1. SrAg₆Si₂ in P4/mmm: DFT (PBEsol) lowest optical phonon at the zone centre (negative if imaginary) 70.37 cm⁻¹
2. HfPS in P4/nmm: SG4 lowest optical phonon at the zone centre (negative if imaginary) 76.69 cm⁻¹